Simulation summary

compound	space group	theory	unit cell volume [Å³]	number of atoms in the cell
Rh3MnO6	Cmmm	PBE+U	226.6	20